DFT results

1. K$_{2}$Ag$_{2}$F$_{9}$ [Cm]: DFT (r2SCAN) unit cell volume (Z = 2) 422.0 Å³
2. SrAu2P2 [I4/mmm]: DFT (PBEsol) unit cell volume 194.0 Å³, number of formula units Z 2